DFT results

At the r2SCAN level, CrFeRh [I4mm, No. 107] shows a bulk elastic modulus of 161 GPa.